According to r2SCAN+U, CoMnF4 (Pm) has a volume of the unit cell (18 atoms) of 208.6 Å³.

According to PET-MAD-S 1.6 (machine-learned potential), Ta2Ga3 (P4/m) has a cell volume V (10 atoms) of 159.7 Å³.

At the HISS level, In3GaAsP3 (R3m) shows a unit cell volume (hexagonal axes) of 588.4 Å³, a number of formula units Z of 3 and a volume per atom of 24.52 Å³.

At the LDA level, Hg2Zn2S3Se (Pm) shows a unit-cell volume of 178.4 Å³ and a number of formula units Z of 1.

At the HSE06 level, Fe6GaCd (P4/mmm) (remark: doubtful: it relaxed to a cell whose proportions differ from the given one's by over 8%) shows a unit cell volume of 110.4 Å³ and a number of atoms in the cell of 8.

According to GFN1-xTB (tight binding), ordered AlP0.75Sb0.25 (Pmm2) has a unit cell volume of 176.7 Å³ and a number of atoms in the cell of 8.

According to r2SCAN, Zr4PdAl (I422) has a conventional cell volume of 245.8 Å³ and a number of formula units Z of 2.

At the PET-OMat-S+D3(BJ) (machine-learned potential) level, GaTeCl (Pnnm) shows a unit cell volume of 341.7 Å³, a number of atoms in the cell of 12 and a volume per atom of 28.47 Å³.